DFT-r2SCAN predicts that hexagonal LuPdAs [P-62m] has a total moment μ_tot of 0.00 μB per formula unit.
DFT-r2SCAN gives tetragonal CaCoRuGe₂ [I-4m2] a total moment μ_tot of 0.00 μB per formula unit.
r²SCAN+rVV10 predicts that monoclinic CoCr₃Te₈ [C2/m] has a total moment μ_tot of 0.00 μB per formula unit.
DFT-r2SCAN gives tetragonal FePd₂ [I4/mmm] a total moment μ_tot of 3.89 μB per formula unit.
DFT-r2SCAN predicts that hexagonal FeIr₃ [P6₃/mmc] has a total moment μ_tot of 0.00 μB per formula unit.
LDA+U gives rhombohedral GdScO₂ [R-3m] (remark: other calculations of this phase find no net moment) a total moment μ_tot of 7.00 μB per formula unit.
DFT-r2SCAN predicts that hexagonal Mo₂Ir₂B [P6₃/mmc] has a total moment μ_tot of 0.00 μB per formula unit.
r²SCAN+rVV10 predicts that monoclinic K₂SnBr₆ has a total moment μ_tot of 0.00 μB per formula unit.
DFT-PBEsol gives tetragonal NiZrGeAs [P4/nmm] a total moment μ_tot of 0.15 μB per formula unit.
r²SCAN+rVV10 predicts that monoclinic Pb₄InTe₅ [C2/m] has a total moment μ_tot of 0.00 μB per formula unit.
DFT-r2SCAN predicts that trigonal GaHf₁₁N₁₂ [P-3m1] has a total moment μ_tot of 0.00 μB per formula unit.
DFT-PBEsol gives cubic Pt₃In₇ [Im-3m] a total moment μ_tot of 0.00 μB per formula unit.
DFT-PBEsol gives hexagonal RuCo₅Cu₂ [P-6m2] (remark: another spin order may be lower) a total moment μ_tot of 8.09 μB per formula unit.
OFR2 predicts that tetragonal RbVSe₂ [I-4m2] (remark: another spin order may be lower) has a total moment μ_tot of 2.0 μB per formula unit.
BEEF-vdW gives orthorhombic Mg₃MnFe₂Pt₆ [Cmmm] (remark: not the ground state) a total moment μ_tot of 11.30 μB per formula unit.
DFT-r2SCAN gives hexagonal MnPd₅ [P-62m] (remark: the magnetic order is undecided) a total moment μ_tot of 5.60 μB per formula unit.
DFT-r2SCAN predicts that CsCuH2 [C2/c] has a total moment μ_tot of 0.00 μB per formula unit.
DFT (LDA) gives rhombohedral Fe₃Ni [R-3m] a total moment μ_tot of 8.10 μB per formula unit.
HSE06+D3 gives triclinic GeSb₂Se₅ [P-1] a total moment μ_tot of 0.00 μB per formula unit.
r²SCAN+rVV10 gives rhombohedral HfSnS₃ [R-3] a total moment μ_tot of 0.00 μB per formula unit.
DFT-r2SCAN predicts that Li2CoAlO4 [R-3m] has a total moment μ_tot of 0.00 μB per formula unit.
r²SCAN+rVV10 predicts that tetragonal CsAgI₂ [I-42d] has a total moment μ_tot of 0.00 μB per formula unit.
DFT (LDA) predicts that orthorhombic ScFeC₂ [Amm2] (remark: other calculations of this phase find no net moment) has a total moment μ_tot of 0.65 μB per formula unit.
DFT-r2SCAN gives MgGeAsP [I212121] a total moment μ_tot of 0.00 μB per formula unit.
r²SCAN+rVV10 predicts that triclinic Ag₂InRhF₈ [P-1] has a total moment μ_tot of 0.00 μB per formula unit.
r²SCAN+U gives monoclinic CsVF₅ [C2/c] a total moment μ_tot of 1.00 μB per formula unit.
DFT-r2SCAN gives tetragonal Na₆Pt₃H₁₀ [I4/mmm] a total moment μ_tot of 0.00 μB per formula unit.
DFT-r2SCAN gives tetragonal Ba₃Co₂O₆ [I4/mmm] (remark: other calculations of this phase find no net moment) a total moment μ_tot of 6.67 μB per formula unit.
HSEsol predicts that orthorhombic Cs₂Pd₃Se₄ [Fmmm] has a total moment μ_tot of 0.00 μB per formula unit.
DFT-HSE06 gives orthorhombic K₂Cu₂GeS₄ [C222] a total moment μ_tot of 0.00 μB per formula unit.
DFT-PBEsol gives MnGaSe2Br [P2/m] (remark: not the ground state) a total moment μ_tot of 4.79 μB per formula unit.
r²SCAN+rVV10 gives Ge3SiTe5 [P3m1] a total moment μ_tot of 0.00 μB per formula unit.